Calculated properties

crystal, space group, functional, result
tetragonal Co2LaB2N, "I4/mmm, No. 139", DFT (r2SCAN), La 5d partial density of states at the Fermi level per eV per La atom 0.21; La 4f partial density of states at the Fermi level per eV per La atom 0.027; Co 3d partial density of states at the Fermi level per eV per Co atom 0.30; B 2p partial density of states at the Fermi level per eV per B atom 0.098; N 2p partial density of states at the Fermi level per eV per N atom 0.055
trigonal AuSbTeO6, "P-31c, No. 163", DFT (r2SCAN), Au 5d partial density of states at the Fermi level per eV per Au atom 0.71; Sb 5s partial density of states at the Fermi level per eV per Sb atom 0.006; Sb 5p partial density of states at the Fermi level per eV per Sb atom 0.001; Te 5s partial density of states at the Fermi level per eV per Te atom 0.007; Te 5p partial density of states at the Fermi level per eV per Te atom 0.002; O 2p partial density of states at the Fermi level per eV per O atom 0.046
Hf3NiPd3As4, Pm, DFT (r2SCAN), Hf 5d partial density of states at the Fermi level per eV per Hf atom 0.18; Ni 3d partial density of states at the Fermi level per eV per Ni atom 0.15; Pd 4d partial density of states at the Fermi level per eV per Pd atom 0.052; As 4s partial density of states at the Fermi level per eV per As atom 0.004; As 4p partial density of states at the Fermi level per eV per As atom 0.053
tetragonal In2Y9La, "P4/mmm, No. 123", DFT (r2SCAN), La 5d partial density of states at the Fermi level per eV per La atom 0.65; La 4f partial density of states at the Fermi level per eV per La atom 0.086; Y 4d partial density of states at the Fermi level per eV per Y atom 0.77; In 5s partial density of states at the Fermi level per eV per In atom 0.009; In 5p partial density of states at the Fermi level per eV per In atom 0.23
monoclinic In2Pd2Sr, "C2/m, No. 12", DFT (r2SCAN), Sr 4d partial density of states at the Fermi level per eV per Sr atom 0.38; Pd 4d partial density of states at the Fermi level per eV per Pd atom 0.22; In 5s partial density of states at the Fermi level per eV per In atom 0.086; In 5p partial density of states at the Fermi level per eV per In atom 0.55
tetragonal Al4Pd3Ni, "P4/mmm, No. 123", DFT (r2SCAN), Ni 3d partial density of states at the Fermi level per eV per Ni atom 0.47; Pd 4d partial density of states at the Fermi level per eV per Pd atom 0.20; Al 3p partial density of states at the Fermi level per eV per Al atom 0.28
monoclinic Zn3CuFe, "P2_1/m, No. 11", DFT (r2SCAN), Fe 3d partial density of states at the Fermi level per eV per Fe atom 0.76; Cu 3d partial density of states at the Fermi level per eV per Cu atom 0.074; Zn 3d partial density of states at the Fermi level per eV per Zn atom 0.008
orthorhombic PtRhSr, "Imma, No. 74", DFT (r2SCAN), Sr 4d partial density of states at the Fermi level per eV per Sr atom 0.11; Rh 4d partial density of states at the Fermi level per eV per Rh atom 0.90; Pt 5d partial density of states at the Fermi level per eV per Pt atom 0.38
orthorhombic Al5PdNiLa, "Imm2, No. 44", DFT (r2SCAN), La 5d partial density of states at the Fermi level per eV per La atom 0.46; La 4f partial density of states at the Fermi level per eV per La atom 0.084; Ni 3d partial density of states at the Fermi level per eV per Ni atom 0.30; Pd 4d partial density of states at the Fermi level per eV per Pd atom 0.14; Al 3p partial density of states at the Fermi level per eV per Al atom 0.22
Ni4Rh3Ir4, Immm, DFT (r2SCAN), Ni 3d partial density of states at the Fermi level per eV per Ni atom 1.00; Rh 4d partial density of states at the Fermi level per eV per Rh atom 1.08; Ir 5d partial density of states at the Fermi level per eV per Ir atom 1.02
triclinic Ag2SbTe5, "P-1, No. 2", r²SCAN+rVV10, Ag 4d partial density of states at the Fermi level per eV per Ag atom 0.013; Sb 5s partial density of states at the Fermi level per eV per Sb atom 0.044; Sb 5p partial density of states at the Fermi level per eV per Sb atom 0.41; Te 5s partial density of states at the Fermi level per eV per Te atom 0.028; Te 5p partial density of states at the Fermi level per eV per Te atom 0.35
tetragonal Pd6Sr2As5, "I4/mmm, No. 139", DFT (r2SCAN), Sr 4d partial density of states at the Fermi level per eV per Sr atom 0.31; Pd 4d partial density of states at the Fermi level per eV per Pd atom 0.42; As 4s partial density of states at the Fermi level per eV per As atom 0.055; As 4p partial density of states at the Fermi level per eV per As atom 0.47
hexagonal Sn6V6Zr, "P6/mmm, No. 191", DFT (r2SCAN), Zr 4d partial density of states at the Fermi level per eV per Zr atom 0.45; V 3d partial density of states at the Fermi level per eV per V atom 0.66; Sn 5s partial density of states at the Fermi level per eV per Sn atom 0.008; Sn 5p partial density of states at the Fermi level per eV per Sn atom 0.096
rhombohedral Al2ZnAu4Sc, "R-3m, No. 166", DFT (r2SCAN), Sc 3d partial density of states at the Fermi level per eV per Sc atom 1.01; Au 5d partial density of states at the Fermi level per eV per Au atom 0.085; Zn 3d partial density of states at the Fermi level per eV per Zn atom 0.007; Al 3p partial density of states at the Fermi level per eV per Al atom 0.43
orthorhombic PtNb4C2, "Cmcm, No. 63", DFT (r2SCAN), Nb 4d partial density of states at the Fermi level per eV per Nb atom 0.56; Pt 5d partial density of states at the Fermi level per eV per Pt atom 0.35; C 2p partial density of states at the Fermi level per eV per C atom 0.083
cubic GaZnAgSc, "F-43m, No. 216", DFT (r2SCAN), Sc 3d partial density of states at the Fermi level per eV per Sc atom 0.75; Ag 4d partial density of states at the Fermi level per eV per Ag atom 0.080; Zn 3d partial density of states at the Fermi level per eV per Zn atom 0.009; Ga 4s partial density of states at the Fermi level per eV per Ga atom 0.018; Ga 4p partial density of states at the Fermi level per eV per Ga atom 0.30
tetragonal ZnPt7Sr2P3, "I-4m2, No. 119", DFT (r2SCAN), Sr 4d partial density of states at the Fermi level per eV per Sr atom 0.18; Pt 5d partial density of states at the Fermi level per eV per Pt atom 0.40; Zn 3d partial density of states at the Fermi level per eV per Zn atom 0.006; P 3p partial density of states at the Fermi level per eV per P atom 0.44
Pd12Cu6Bi, R-3, DFT (r2SCAN), Pd 4d partial density of states at the Fermi level per eV per Pd atom 0.69; Cu 3d partial density of states at the Fermi level per eV per Cu atom 0.20; Bi 6s partial density of states at the Fermi level per eV per Bi atom 0.17; Bi 6p partial density of states at the Fermi level per eV per Bi atom 0.41
orthorhombic Ru4CaSi2, "Cmmm, No. 65", DFT (r2SCAN), Ca 3d partial density of states at the Fermi level per eV per Ca atom 0.091; Ru 4d partial density of states at the Fermi level per eV per Ru atom 0.45; Si 3p partial density of states at the Fermi level per eV per Si atom 0.10
orthorhombic Zn3Ag2Ba, "Cmcm, No. 63", DFT (r2SCAN), Ba 5d partial density of states at the Fermi level per eV per Ba atom 0.91; Ag 4d partial density of states at the Fermi level per eV per Ag atom 0.041; Zn 3d partial density of states at the Fermi level per eV per Zn atom 0.006
CaLaY2Bi4, P2/m, r²SCAN+rVV10, Ca 3d partial density of states at the Fermi level per eV per Ca atom 0.24; La 5d partial density of states at the Fermi level per eV per La atom 0.25; La 4f partial density of states at the Fermi level per eV per La atom 0.073; Y 4d partial density of states at the Fermi level per eV per Y atom 0.18; Bi 6s partial density of states at the Fermi level per eV per Bi atom 0.003; Bi 6p partial density of states at the Fermi level per eV per Bi atom 0.52
tetragonal Al3Ga2Hf, "P-4m2, No. 115", DFT (r2SCAN), Hf 5d partial density of states at the Fermi level per eV per Hf atom 0.49; Ga 4s partial density of states at the Fermi level per eV per Ga atom 0.050; Ga 4p partial density of states at the Fermi level per eV per Ga atom 0.22; Al 3p partial density of states at the Fermi level per eV per Al atom 0.16
K3NaMg2Pb2, Pm, DFT (r2SCAN), Pb 6s partial density of states at the Fermi level per eV per Pb atom 0.00; Pb 6p partial density of states at the Fermi level per eV per Pb atom 0.037
Ta3Pt5, P4/mmm, DFT (r2SCAN), Ta 5d partial density of states at the Fermi level per eV per Ta atom 0.95; Pt 5d partial density of states at the Fermi level per eV per Pt atom 0.21
orthorhombic Ga8Ir3Lu3, "Immm, No. 71", DFT (r2SCAN), Lu 5d partial density of states at the Fermi level per eV per Lu atom 0.50; Lu 4f partial density of states at the Fermi level per eV per Lu atom 0.003; Ir 5d partial density of states at the Fermi level per eV per Ir atom 0.47; Ga 4s partial density of states at the Fermi level per eV per Ga atom 0.030; Ga 4p partial density of states at the Fermi level per eV per Ga atom 0.28
BaAg2BiF8, Pmn21, DFT (r2SCAN), Ag 4d partial density of states at the Fermi level per eV per Ag atom 2.35; Ba 5d partial density of states at the Fermi level per eV per Ba atom 0.024; Bi 6s partial density of states at the Fermi level per eV per Bi atom 0.040; Bi 6p partial density of states at the Fermi level per eV per Bi atom 0.057; F 2p partial density of states at the Fermi level per eV per F atom 0.27
Zr2Rh5Ga, Pbam, DFT (r2SCAN), Zr 4d partial density of states at the Fermi level per eV per Zr atom 0.21; Rh 4d partial density of states at the Fermi level per eV per Rh atom 0.67; Ga 4s partial density of states at the Fermi level per eV per Ga atom 0.019; Ga 4p partial density of states at the Fermi level per eV per Ga atom 0.21
orthorhombic Pt6Ni5Cr, "Immm, No. 71", DFT (r2SCAN), Cr 3d partial density of states at the Fermi level per eV per Cr atom 1.37; Ni 3d partial density of states at the Fermi level per eV per Ni atom 1.33; Pt 5d partial density of states at the Fermi level per eV per Pt atom 0.53
tetragonal PdY2Ca, "P4/mmm, No. 123", DFT (r2SCAN), Ca 3d partial density of states at the Fermi level per eV per Ca atom 0.56; Y 4d partial density of states at the Fermi level per eV per Y atom 0.97; Pd 4d partial density of states at the Fermi level per eV per Pd atom 0.21
Ru2ZrGa, P4/mmm, DFT (r2SCAN), Ru 4d partial density of states at the Fermi level per eV per Ru atom 0.64; Zr 4d partial density of states at the Fermi level per eV per Zr atom 0.41; Ga 4s partial density of states at the Fermi level per eV per Ga atom 0.016; Ga 4p partial density of states at the Fermi level per eV per Ga atom 0.21
Sc5Co2Te, I4/mcm, DFT (r2SCAN), Sc 3d partial density of states at the Fermi level per eV per Sc atom 0.62; Co 3d partial density of states at the Fermi level per eV per Co atom 0.59; Te 5s partial density of states at the Fermi level per eV per Te atom 0.005; Te 5p partial density of states at the Fermi level per eV per Te atom 0.057
orthorhombic Ir2RhMg8, "Immm, No. 71", DFT (r2SCAN), Rh 4d partial density of states at the Fermi level per eV per Rh atom 0.42; Ir 5d partial density of states at the Fermi level per eV per Ir atom 0.42